Simulation summary

| compound | space group | observed | theory | result |
|---|---|---|---|---|
| ThSi2-type gadolinium disilicide | - | density 6.19 g/cm³ (tetragonal, theoretical density) | DFT-r2SCAN | mass density 6.08 g/cc; decomposition energy ΔEd (compound minus competing phases) 33 meV per atom; cohesive energy of the solid 5.03 eV per atom; electronic density of states at the Fermi level N(EF) 0.46 per eV per atom |
| TiBeGe | P4/nmm | - | DFT-r2SCAN | magnetic moment 0.0 Bohr magnetons per atom |